First-principles data

r2SCAN+rVV10 predicts that tetragonal BaFeP in P4/nmm, no. 129 has a G of 16.6 GPa, a modulus of elasticity of 42.4 GPa, a Poisson's ratio of 0.28, a ρ of 4.84 g cm⁻³, a B of 30.9 GPa and a universal elastic anisotropy index of 5.4.

r²SCAN gives tetragonal AsGe₂V₅ in I4/mcm, no. 140 a main component V_zz of the EFG tensor at Ge of 7.53 ×10²¹ V/m², an asymmetry parameter η of the Ge EFG tensor of 0.51, an abs(C_Q) for Ge of 35.7 MHz, a highest Ge NQR frequency of 5.82 MHz, a main component V_zz of the EFG tensor at As of 5.83 ×10²¹ V/m² and an asymmetry parameter η of the As EFG tensor of 0.00.